GeRuS [Pmn21]; r2SCAN; mean phonon frequency ⟨ω⟩ for Ge atoms 189 cm-1; mean phonon frequency ⟨ω⟩ for Ru atoms 212 cm-1; mean phonon frequency ⟨ω⟩ for S atoms 338 cm-1
double perovskite Sr2YBiO6; r2SCAN; mean phonon frequency ⟨ω⟩ for Sr atoms 129 cm-1; mean phonon frequency ⟨ω⟩ for Y atoms 201 cm-1; mean phonon frequency ⟨ω⟩ for Bi atoms 166 cm-1; mean phonon frequency ⟨ω⟩ for O atoms 368 cm-1
Cu6SnWSe8 [#216]; r2SCAN; mean phonon frequency ⟨ω⟩ for Cu atoms 132 cm-1; mean phonon frequency ⟨ω⟩ for Sn atoms 140 cm-1; mean phonon frequency ⟨ω⟩ for W atoms 161 cm-1; mean phonon frequency ⟨ω⟩ for Se atoms 163 cm-1
Ba2InGaO5 [#74]; r2SCAN; mean phonon frequency ⟨ω⟩ for Ba atoms 105 cm-1; mean phonon frequency ⟨ω⟩ for In atoms 174 cm-1; mean phonon frequency ⟨ω⟩ for Ga atoms 257 cm-1; mean phonon frequency ⟨ω⟩ for O atoms 362 cm-1
CaMnRuO6 [#149]; r2SCAN+U; mean vibrational frequency 365 cm-1; equivalent Debye temperature for the first phonon frequency moment 699 K; zero-point energy 67.8 meV/atom; constant-volume specific heat (Cv, 298 K) 0.582 J/(g K)
Fe2Pt2O7 [#227]; r2SCAN+U; mean phonon frequency ⟨ω⟩ for Fe atoms 177 cm-1; mean phonon frequency ⟨ω⟩ for Pt atoms 215 cm-1; mean phonon frequency ⟨ω⟩ for O atoms 500 cm-1
Nb3B2 [#127]; r2SCAN; mean phonon frequency ⟨ω⟩ for Nb atoms 225 cm-1; mean phonon frequency ⟨ω⟩ for B atoms 524 cm-1
Ca2MgPtO6 [#14]; r2SCAN; mean phonon frequency ⟨ω⟩ for Ca atoms 198 cm-1; mean phonon frequency ⟨ω⟩ for Mg atoms 321 cm-1; mean phonon frequency ⟨ω⟩ for Pt atoms 202 cm-1; mean phonon frequency ⟨ω⟩ for O atoms 412 cm-1
BaMg2O3 [Immm]; r2SCAN; mean phonon frequency ⟨ω⟩ for Ba atoms 104 cm-1; mean phonon frequency ⟨ω⟩ for Mg atoms 349 cm-1; mean phonon frequency ⟨ω⟩ for O atoms 381 cm-1
LuTa3O9 [#62]; r2SCAN; mean phonon frequency ⟨ω⟩ for Lu atoms 118 cm-1; mean phonon frequency ⟨ω⟩ for Ta atoms 186 cm-1; mean phonon frequency ⟨ω⟩ for O atoms 471 cm-1
KPr(SeO4)2 [P21/c]; r2SCAN; mean phonon frequency ⟨ω⟩ for K atoms 119 cm-1; mean phonon frequency ⟨ω⟩ for Pr atoms 136 cm-1; mean phonon frequency ⟨ω⟩ for Se atoms 338 cm-1; mean phonon frequency ⟨ω⟩ for O atoms 442 cm-1
KHo2CuSe4 [#63]; r2SCAN+rVV10; mean phonon frequency ⟨ω⟩ for K atoms 126 cm-1; mean phonon frequency ⟨ω⟩ for Ho atoms 101 cm-1; mean phonon frequency ⟨ω⟩ for Cu atoms 121 cm-1; mean phonon frequency ⟨ω⟩ for Se atoms 144 cm-1
NaBa2AgO4 [#123]; r2SCAN; mean phonon frequency ⟨ω⟩ for Na atoms 214 cm-1; mean phonon frequency ⟨ω⟩ for Ag atoms 194 cm-1; mean phonon frequency ⟨ω⟩ for Ba atoms 102 cm-1; mean phonon frequency ⟨ω⟩ for O atoms 338 cm-1
BaB6 [#221]; r2SCAN; mean vibrational frequency 594 cm-1; equivalent Debye temperature for the first phonon frequency moment 1140 K; maximum phonon gap 82 cm-1; zero-point energy 110.5 meV/atom; constant-volume specific heat (Cv, 298 K) 0.468 J/(g K) [experiment: Debye temperature 824 K]
Ga2GeO5 [Cmcm]; r2SCAN; mean phonon frequency ⟨ω⟩ for Ga atoms 235 cm-1; mean phonon frequency ⟨ω⟩ for Ge atoms 285 cm-1; mean phonon frequency ⟨ω⟩ for O atoms 488 cm-1
NiPtIrO6 [P-31c]; r2SCAN+U; mean phonon frequency ⟨ω⟩ for Ni atoms 188 cm-1; mean phonon frequency ⟨ω⟩ for Pt atoms 193 cm-1; mean phonon frequency ⟨ω⟩ for Ir atoms 193 cm-1; mean phonon frequency ⟨ω⟩ for O atoms 484 cm-1
CaAlF5 [#14]; r2SCAN; mean phonon frequency ⟨ω⟩ for Ca atoms 237 cm-1; mean phonon frequency ⟨ω⟩ for Al atoms 459 cm-1; mean phonon frequency ⟨ω⟩ for F atoms 315 cm-1
Zn(BF4)2 [C2/c]; r2SCAN+rVV10; mean phonon frequency ⟨ω⟩ for Zn atoms 171 cm-1; mean phonon frequency ⟨ω⟩ for B atoms 893 cm-1; mean phonon frequency ⟨ω⟩ for F atoms 369 cm-1
Ba4Co6F19 [#5]; r2SCAN+U; mean phonon frequency ⟨ω⟩ for Ba atoms 103 cm-1; mean phonon frequency ⟨ω⟩ for Co atoms 208 cm-1; mean phonon frequency ⟨ω⟩ for F atoms 261 cm-1
PdSb2F12 [P-1]; r2SCAN+rVV10; mean phonon frequency ⟨ω⟩ for Pd atoms 184 cm-1; mean phonon frequency ⟨ω⟩ for Sb atoms 237 cm-1; mean phonon frequency ⟨ω⟩ for F atoms 327 cm-1
VB4O7 [#63]; r2SCAN+U; mean phonon frequency ⟨ω⟩ for V atoms 258 cm-1; mean phonon frequency ⟨ω⟩ for B atoms 830 cm-1; mean phonon frequency ⟨ω⟩ for O atoms 612 cm-1
LaOSe [#64]; r2SCAN; mean phonon frequency ⟨ω⟩ for La atoms 130 cm-1; mean phonon frequency ⟨ω⟩ for O atoms 335 cm-1; mean phonon frequency ⟨ω⟩ for Se atoms 133 cm-1
Co2TiGe [Fm-3m]; r2SCAN; mean phonon frequency ⟨ω⟩ for Co atoms 198 cm-1; mean phonon frequency ⟨ω⟩ for Ti atoms 260 cm-1; mean phonon frequency ⟨ω⟩ for Ge atoms 191 cm-1
Ca2Pt3Al9 [#63]; r2SCAN; mean phonon frequency ⟨ω⟩ for Ca atoms 207 cm-1; mean phonon frequency ⟨ω⟩ for Pt atoms 112 cm-1; mean phonon frequency ⟨ω⟩ for Al atoms 277 cm-1
NdCrOS2 [C2/m]; r2SCAN; mean phonon frequency ⟨ω⟩ for Nd atoms 131 cm-1; mean phonon frequency ⟨ω⟩ for Cr atoms 238 cm-1; mean phonon frequency ⟨ω⟩ for O atoms 431 cm-1; mean phonon frequency ⟨ω⟩ for S atoms 255 cm-1
NiAs-type CrSb; r2SCAN; mean phonon frequency ⟨ω⟩ for Cr atoms 202 cm-1; mean phonon frequency ⟨ω⟩ for Sb atoms 123 cm-1
MgAlCrS4 [#74]; r2SCAN; mean phonon frequency ⟨ω⟩ for Mg atoms 270 cm-1; mean phonon frequency ⟨ω⟩ for Al atoms 277 cm-1; mean phonon frequency ⟨ω⟩ for Cr atoms 235 cm-1; mean phonon frequency ⟨ω⟩ for S atoms 266 cm-1
kesterite-type Ag2ZnGeS4; r2SCAN; mean phonon frequency ⟨ω⟩ for Ag atoms 68 cm-1; mean phonon frequency ⟨ω⟩ for Zn atoms 142 cm-1; mean phonon frequency ⟨ω⟩ for Ge atoms 206 cm-1; mean phonon frequency ⟨ω⟩ for S atoms 259 cm-1
Ba3SrCa2Te6 [#12]; r2SCAN+rVV10; mean phonon frequency ⟨ω⟩ for Ba atoms 85 cm-1; mean phonon frequency ⟨ω⟩ for Sr atoms 109 cm-1; mean phonon frequency ⟨ω⟩ for Ca atoms 143 cm-1; mean phonon frequency ⟨ω⟩ for Te atoms 87 cm-1
TiRu7O16 [#71]; r2SCAN; mean vibrational frequency 392 cm-1; equivalent Debye temperature for the first phonon frequency moment 752 K; zero-point energy 72.9 meV/atom; constant-volume specific heat (Cv, 298 K) 0.435 J/(g K)
WN2 [Fd-3m]; r2SCAN; mean phonon frequency ⟨ω⟩ for W atoms 215 cm-1; mean phonon frequency ⟨ω⟩ for N atoms 492 cm-1
ScIn2S4 [#74]; r2SCAN; mean phonon frequency ⟨ω⟩ for Sc atoms 191 cm-1; mean phonon frequency ⟨ω⟩ for In atoms 107 cm-1; mean phonon frequency ⟨ω⟩ for S atoms 211 cm-1